Task: estimate the DFT-r2SCAN result for orthorhombic Ca2SnSe2S (Imm2) (+1.5% (001) biaxial strain).
Answer: energy relative to the unstrained cell 3.768 meV/atom and mean in-plane stress, positive in tension 1.533 GPa